Computed values

formula	method	remark	result
Ir₃Si(001) (I4/mcm)/ZrSi₂(010) (Cmcm)	r2SCAN+rVV10	-	W_sep 6.06 J/m2; shortest interatomic distance across the interface 2.45 Å; contact potential difference 1.11 eV
ScAl₃(100) (Pm3̄m)/Cu₃Sn(001) (Pmmn)	r2SCAN+rVV10	-	W_sep 2.33 J/m2; shortest interatomic distance across the interface 2.41 Å; contact potential difference -0.820 eV
Dy(0001) (P6₃/mmc)/ZrN(100) (Fm3̄m)	r2SCAN+rVV10	-	W_sep 2.31 J/m2; shortest interatomic distance across the interface 2.44 Å; contact potential difference 1.07 eV
Pm-3m LaAlO3(100) on Fdd2 Ag2O3(010)	r2SCAN+rVV10	-	W_sep 1.94 J/m2; shortest interatomic distance across the interface 1.85 Å; dipole-induced potential shift at the interface -0.16 eV
TiSi-terminated Ti₅Si₃(0001)/Tl(0001) interface	r2SCAN+rVV10	-	W_sep 1.26 J/m2; Wad (capped at 2γ_metal) 0.94 J/m2; contact angle 0 °; separation between the metal and substrate slabs 2.47 Å
P2/c ZnWO4(110) on I4/mmm Ca2ZnN2(001)	r2SCAN+rVV10	-	W_sep 0.975 J/m2; shortest interatomic distance across the interface 1.92 Å; dipole-induced potential shift at the interface 2.86 eV
ScPt₃(111) (Pm3̄m)/Sb₂Te(0001) (P3̄m1)	r2SCAN+rVV10	-	W_sep 1.77 J/m2; shortest interatomic distance across the interface 2.54 Å; contact potential difference 0.52 eV
Os(0001) on HfO2(111) (baddeleyite structure)	r2SCAN+rVV10	this method failed a lab check: a work of adhesion's change between two substrates	W_sep 1.55 J/m2; Wad (capped at 2γ_metal) 1.55 J/m2; contact angle 125 °
MoC(101̄1)/Ag(111) interface	r2SCAN+rVV10	-	W_sep 2.35 J/m2; Wad (capped at 2γ_metal) 2.35 J/m2; contact angle 25.7 °; separation between the metal and substrate slabs 2.38 Å
YCuS₂(100) (Pnma)/HfSe₂(0001) (P3̄m1)	r2SCAN+rVV10	-	W_sep 0.259 J/m2; shortest interatomic distance across the interface 3.35 Å; dipole-induced potential shift at the interface 0.245 eV
Fm-3m NiSi2(111) on P6/mmm BaAg5(0001)	r2SCAN+rVV10	-	W_sep 1.96 J/m2; shortest interatomic distance across the interface 2.50 Å; contact potential difference 0.524 eV
Pm-3m BaZrO3(110) on Fd-3m ZnGa2O4(110), fit 2	r2SCAN+rVV10	-	W_sep 2.66 J/m2; shortest interatomic distance across the interface 1.91 Å; dipole-induced potential shift at the interface -1.36 eV